r2SCAN+U predicts that monoclinic F11K4Mn3 (Pm) has a unit cell volume of 286.6 Å³ and a number of atoms in the cell of 18.
PET-OMat-S (machine-learned potential) gives monoclinic B4InSb5 (Cm) a unit cell volume (20 atoms) of 422.0 Å³ and a volume per atom of 21.10 Å³.
OFR2 predicts that HfW2CrN2 (P4mm) has a unit cell volume of 70.34 Å³ and a number of atoms in the cell of 6.
LDA gives tetragonal GaN4Sc3 (P4/mmm) a unit cell volume of 84.15 Å³, a number of formula units Z of 1 and a volume per atom of 10.52 Å³.